- L12 VRh3(110) with a hexagonal Pt2B(0001) overlayer: r²SCAN+rVV10 separation work 3.72 J/m2, minimum interfacial distance 2.48 angstrom, work function of the film minus that of the substrate 1.08 eV
- C14H10 (space group P21): r²SCAN+rVV10 shifted to the HSE06 gap principal refractive index at 589 nm (14° from a) 1.69, refractive index along the b axis at 589 nm 1.99, n (λ = 589 nm, E at 21° to c) 2.41